Computed values

Q: What does vdW-DF3-opt2 give for LaO [P4/nmm]?
A: The volume of the unit cell is 104.2 Å³, the number of formula units Z is 2 and the volume per atom is 26.05 Å³.